Simulation summary

Crystal; Space group; System; Functional; Remark; Result
orthorhombic bismuth indate; #33; -; DFT-r2SCAN; -; "n-type DOS effective mass 2.1 mₑ; effective density of states for electrons at T = 300 K 7.8e+19 cm⁻³; gap to the next-higher conduction band 0.00 eV; effective hole mass 3.1 mₑ; hole DOS mass mdh 7.8 mₑ; valence-band effective DOS at 300 K 5.4e+20 cm⁻³"
Sc2ZnIn; P4/mmm; -; DFT-HSE06; -; minimum optical phonon frequency ω_min at the Γ point (imaginary modes negative) 114.5 cm^-1
monoclinic TiTaMo intermetallic; #8; -; DFT-r2SCAN; -; g(EF) 1.13 per eV per atom
monoclinic C10H18BrNO4S; #4; -; r²SCAN+rVV10; -; B0 18 GPa
Mo3RuC2N2; P-3m1; Sn substituting for Mo (next to 3 C and 3 N), 1 in 12; DFT-HSE06; doubtful: the cell isn't fully relaxed; DOS within ~0.4 eV of EF 0.355 states/eV per atom
orthorhombic GaVSe3 (gallium vanadium selenide); #62; -; DFT-r2SCAN; -; "mean-field ordering temperature 91 K; paramagnetic Curie temperature θp 91 K; magnon band width 43 meV"
cubic barium bismuthate; #225; valence-band holes; r²SCAN with spin–orbit coupling; The undoped crystal's own electrons and holes change the coefficient by 10 μV/K or more up to 10²⁰ per cm³ at 300 K, up to 10²¹ at 600 K and up to 10²¹ at 900 K, and the second set's often at heavier doping and lower temperature too. Those values, of which some even have their sign reversed, hang on the overlap, and on giving electrons and holes the same relaxation time. r2SCAN can close a real gap. HSE06 gives these bands a gap of 0.26 eV; maximum power factor per unit relaxation time (PF/τ) for Seebeck magnitudes ≥ 100 μV/K at 600 K 42 ×10¹⁰ W/(m K² s)
triclinic Rb4ZnSi2O7; #2; -; DFT-r2SCAN; -; "hole effective mass along [011] 3.8 mₑ; hole effective mass mh* at 19° from the (100) normal 20 mₑ"
tetragonal Pd5Al intermetallic; #123; -; PBEsol+DMFT; -; "largest local d moment surviving at long times in the paramagnet 0.102 μ_B; maximum instantaneous local moment of a d shell 0.689 μ_B; QP mass enhancement 1.158"
cubic InAs (110) deposited on tetragonal InGaSb2 (112) [zincblende (110)], coincidence cell 2; -; -; DFT-HSE06; not checked against measurements; "valence-band offset (InAs minus InGaSb2) -0.70 eV; conduction-band offset (InAs minus InGaSb2) -0.53 eV"
trigonal ThAl2Ge2 (thorium aluminum germanide); #164; (01-13) surface plane; DFT-r2SCAN; -; work function Φ 3.94 eV
orthorhombic barium metaniobate; #20; (001) surface plane, terminated by a half layer of Ba2O2, with 3 O beneath, from the bulk band edges; DFT-r2SCAN; -; surface electron affinity 2.33 eV
monoclinic Ag3AmF7 (silver americium fluoride); #8; -; r²SCAN shifted to the HSE06 gap; -; "refractive index at 589 nm for light polarized along b 2.07; refractive index at 589 nm in a direction 56° from the a axis 2.04; RI at 589 nm (19° from the c axis) 2.32"
orthorhombic Sc4As3S; #65; +1% isotropic strain within the (001) plane; DFT-r2SCAN; -; minimum optical phonon frequency ω_min at the Γ point (imaginary modes negative) 115.2 cm^-1
tetragonal Sr2ScRh4Sb3 (strontium scandium rhodium antimonide); #115; -; DFT-r2SCAN; -; "magnitude of the Sc quadrupole coupling constant 15.5 MHz; Sc NQR frequency ν_NQR (highest line) 3.32 MHz"
rhombohedral Ni3C (01-12) on a cubic BAs (110) substrate; -; -; r²SCAN+rVV10; this method failed a lab check: work of separation; ideal work of separation 2.89 J/m²
RaP2; P21/c; -; r²SCAN+rVV10; -; mean atomic volume 28.3 A^3/atom
CaLaCu2As2; P-3m1; -; DFT-PBEsol; -; minimum optical phonon frequency ω_min at the Γ point (imaginary modes negative) 91.05 cm^-1
I4/m Ga2Te5(101) on F-43m CdTe(100); -; -; r²SCAN+rVV10; -; "ideal work of separation 0.296 J/m²; smallest cross-interface atomic separation 2.64 angstrom; interfacial dipole shift 0.0544 eV"
monoclinic BaLa5P6 (barium lanthanum phosphide); #12; -; r²SCAN+rVV10; metallic, and in good metals electrons carry most of the heat; "Pugh's ductility index (B/G) 2.06; longitudinal sound velocity vL 4.82 km s⁻¹; shear sound velocity 2.62 km s⁻¹; mean sound velocity vm 2.92 km s⁻¹; Debye temperature (ΘD) 284 K; κ_min 0.60 W/(m K)"
PrPdGa; Pnma; -; DFT-r2SCAN; -; "absorptive part of the interband relative permittivity at 3 eV 10; absorptive part of the interband relative permittivity at 5 eV 6.9"
Nb5Ga; P2/m; +1.5% uniaxial strain along [100], other dimensions held; r²SCAN+D3(BJ); -; DOS within ~0.2 eV of EF 0.827 states/eV per atom
YRuGe2; P21/m; -; DFT-r2SCAN; -; "unscreened free-carrier plasma energy ħω_p 3.56 eV; lowest bare plasma energy over all polarisations 2.38 eV; lowest plasmon frequency 17.17 eV; absorptance averaged over the solar spectrum in the opaque limit 50 %; T_lum (film thickness 10 nm) 30 %; hyperbolic spectral bandwidth Δ(ħω) 0.00 eV"
hexagonal YMg2Al6 intermetallic; #191; -; DFT-r2SCAN; -; g(EF) 0.37 per eV per atom
TiNiIr2; P4/mmm; (111) surface; RPBE; -; RPBE adsorption energy of O -0.46 eV
orthorhombic LaMoO4 (lanthanum molybdenum oxide); #63; T = 300 K; r²SCAN+U; -; "heat-carrier mean free path (median) 31 nm; median group velocity of heat-carrying phonons 2.9 km s⁻¹; median heat-carrier lifetime 9.8 ps"
hexagonal LuHAt2; #194; -; rev-vdW-DF2; -; heat of formation -1.10 eV atom⁻¹
rhombohedral AlB3As4; #160; -; DFT-HSE06; -; calculated VBM–CBM gap 0.62 eV
monoclinic Mg6Se5S; #12; S vacancy (V(S)); r²SCAN with HSE06 band edges; further charges may be stable; spectral width of the emission at T = 300 K (h⁺ capture, initial q = +1) 0.51 eV
triclinic Sr3Te4O11; #2; valence-band holes; r²SCAN with spin–orbit coupling; The holes are so heavy that they may hop rather than move in bands, which the calculation assumes; "S (300 K, doping 1e+18 cm⁻³) 717 μV K⁻¹; S (300 K, doping 1e+19 cm⁻³) 518 μV K⁻¹; S (300 K, doping 1e+20 cm⁻³) 322 μV K⁻¹; S (300 K, doping 1e+21 cm⁻³) 135 μV K⁻¹"
hexagonal ZrFe6Ge6 (zirconium iron germanide); #191; -; DFT-r2SCAN; -; "ratio of absorption cross-section to particle volume for a small sphere suspended in water at wavelengths of 400 to 700 nm 11 μm²/μm³; ratio of absorption cross-section to particle volume for a small sphere suspended in water at wavelengths of 700 to 1350 nm 4.4 μm²/μm³"
NiCo2Ge2; P4/mbm; -; MACE-MPA-0 (machine-learned potential); -; "second-order elastic constant C11 186.6 GPa; second-order elastic constant C12 225.3 GPa; second-order elastic constant C13 137.1 GPa; second-order elastic constant C33 273.9 GPa; second-order elastic constant C44 64.39 GPa"